First-principles data

We ran r²SCAN on intermetallic CaAgZn [C2/m] and found that its mean Bader effective charge QB of Ca is 1.38 e, its mean Bader effective charge QB of Ag is -0.92 e and its mean Bader effective charge QB of Zn is -0.46 e.